Task: estimate the DFT-r2SCAN result for Li4RaSb2 in #166 (biaxially strained by +0.5% in the (0001) plane).
Answer: lowest optical phonon at the zone centre (negative if imaginary) 60.05 cm⁻¹

Task: estimate the DFT-PBEsol result for Ge4S7Te in #160.
Answer: lowest optical phonon at the zone centre (negative if imaginary) 56.29 cm⁻¹